Computed values

[r2SCAN+SOC] TaMoN (P4/nmm, tetragonal): unit cell volume (6 atoms) = 73.97 Å³
[BEEF-vdW] InP: unit cell volume (Z = 4) = 214.0 Å³